formula, symmetry, system, method, result
monoclinic Rb3YBi2S6, No. 12, -, r2SCAN+rVV10, energy above hull 0.0 meV/atom; cohesive energy 3.89 eV/atom; density 4.74 g/cm³; formation energy with spin-orbit coupling -1.293 eV/atom
monoclinic Hf2ZrNiPd3As4, No. 6, -, r2SCAN, quadrupole coupling size (Ni) 4.06 MHz; highest NQR line (Ni) 2.08 MHz
tetragonal ZrSiO4, No. 141, complex of a N substitutional on O and a N substitutional on O, r2SCAN, "lowest energy found relative to the nearest pair (charge -2, 3.38 Å apart) -0.13 eV; lowest energy found relative to the nearest pair (charge -2, 4.06 Å apart) 0.06 eV; lowest energy found relative to the nearest pair (charge -2, 4.16 Å apart) -0.14 eV; lowest energy found relative to the nearest pair (charge -2, 4.21 Å apart) 0.06 eV; lowest energy found relative to the nearest pair (charge -2, 4.55 Å apart) -0.13 eV; lowest energy found relative to the nearest pair (charge -2, 4.92 Å apart) -0.13 eV"
Tl3Co2F7, C2, -, HSE06, sizes of the largest moments within atomic spheres (Co) 2.63 μB